Computed values

Hf2 La1 Sn1 (space group Cmcm); r2SCAN; DOS at E_F: 0.54 per eV per atom
Ti6C4P (space group Cmcm); r2SCAN; DOS at E_F: 0.21 per eV per atom